Simulation summary

When α-manganese orthosilicate is calculated with HSE06, the net magnetic moment μ is 0.00 Bohr magnetons per atom.
When the (110) L21 MnCu<sub>2</sub>In surface (8.6 Å thick film) is calculated with LDA, the net magnetic moment μ is 0.95 Bohr magnetons per atom.